Formula & Space group & System & Method & Remark & Result \\
\hline
MgY2F8 & C2/m & - & HSE06+BSE & - & binding energy of the lowest zero-momentum exciton 2.273 eV; excitation energy of the lowest-lying bright excitonic state 7.644 eV; 589 nm refractive index with excitonic contributions included 1.585 \\
scheelite-type ZrGeO4 & - & neutral vacant Zr site, Zr-rich limit & r2SCAN & - & ΔM_tot 0.0 Bohr magnetons \\
Bi2 Nb1 Ti5 & P-4m2 & - & r2SCAN & - & occupation n_3d per Ti atom 3.0; occupied Ti 3d band centre relative to E_F -1.40 eV; occupation n_4d per Nb atom 4.6; occupied Nb 4d band centre relative to E_F -1.67 eV; occupation n_6s per Bi atom 1.6; occupied Bi 6s band centre relative to E_F -12.17 eV \\
Ga3 K2 & I4/mmm & - & r2SCAN & - & energy spacing of the two uppermost valence bands 0.27 eV \\
La2Ni4AuSn3 & P-4m2 & - & r2SCAN & - & optical absorption per unit volume of a small spherical particle in water between 400 and 700 nm 22 μm²/μm³; optical absorption per unit volume of a small spherical particle in water between 700 and 1350 nm 6.7 μm²/μm³ \\
Br4 Cs2 O2 U1 & P21/c & - & r2SCAN+rVV10 & - & electric field gradient (EFG) V_zz at cesium nuclei 1.59 ×10²¹ V/m²; η_Q(Cs) 0.74; magnitude of the Cs quadrupole coupling constant 0.131 MHz; highest-frequency Cs NQR line 0.027 MHz; electric field gradient (EFG) V_zz at uranium nuclei 65.6 ×10²¹ V/m²; η_Q(U) 0.03 \\
Co1 Sc4 Zn3 & P4/mmm & - & r2SCAN & - & electric field gradient (EFG) V_zz at cobalt nuclei 0.41 ×10²¹ V/m²; η_Q(Co) 0.00; magnitude of the Co quadrupole coupling constant 4.20 MHz; highest-frequency Co NQR line 0.901 MHz \\
Ga1 In1 Mg1 Te4 & I-4 & - & r2SCAN and r2SCAN+rVV10 & signs depend on the cell's orientation & linear electro-optic coefficient r63 -5.52 pm/V; linear electro-optic coefficient r41 -5.01 pm/V; linear electro-optic coefficient r51 1.55 pm/V; linear electro-optic coefficient r13 1.50 pm/V \\
Bi2 O3 & Pbcn & - & r2SCAN & - & electron polaron coupling constant α 2.13; stabilisation energy of the electron polaron 98 meV; m*_pol (electron) 0.86 mₑ; dimensionless Fröhlich hole–phonon coupling constant 4.06; hole polaron binding energy 191 meV; effective longitudinal optical phonon frequency 45 meV \\
Ba1 O8 Ti1 V2 & P-3m1 & - & HSE06 & - & calculated VBM–CBM gap 3.83 eV \\
Bi1 Mg2 Pd8 & C2/m & - & r2SCAN & - & optical absorption per unit volume of a small spherical particle in water between 400 and 700 nm 19 μm²/μm³; optical absorption per unit volume of a small spherical particle in water between 700 and 1350 nm 4.8 μm²/μm³ \\
monoclinic La2SiO5 & - & La-site Zr, at (0.01, 0.12, 0.23) on a 4e lattice site & r2SCAN with HSE06 band edges & - & photoluminescence linewidth at 300 K for recombination of a valence-band hole with the defect in charge state 0 0.57 eV \\
Be3 Te4 Zn1 & I-42m & temperature: 300, mass of: Zn, mass: 9.0 & Boltzmann equation in the hybrid HSE06, with Zn's mass set to 9 & - & wave-like tunneling fraction of κ_L at 300 K from the HSE06 Boltzmann transport equation with one element's atomic mass altered 0.31 %; relative contribution of four-phonon processes to the scattering of heat-carrying modes at 300 K, from the HSE06 Boltzmann transport equation with the atomic mass of one element modified 9.5 %; Λ_50% of κ_L accumulation (300 K, BTE, HSE06, one element's mass changed) 140.3 nm; lattice thermal conductivity along the a axis at 300 K from the Boltzmann transport equation using HSE06, with the mass of one element altered 42.32 W/(m·K); lattice thermal conductivity along the b axis at 300 K from the Boltzmann transport equation in HSE06 with the atomic mass of one element changed 42.32 W/(m·K); HSE06 phonon thermal conductivity in the c direction at 300 K from the Boltzmann transport equation with the mass of one atomic species changed 39.37 W/(m·K) \\
Cd1 Ge1 Se4 Zn1 & I-4 & - & r2SCAN+rVV10 & - & ΔE_hull 20 meV per atom; atomization energy per atom 3.11 eV atom⁻¹; mass per unit volume 5.36 g/cm3 \\
Al1 Li1 Mo1 Os1 & F-43m & - & PBEsol & - & min. optical phonon freq. at Γ (imag. as negative) 190.5 cm-1 \\
Mg1 O6 Re1 Sr2(100) surface & I4/m & O termination above O & r2SCAN & - & Δz of surface O (positive away from the slab center) -0.20 angstrom \\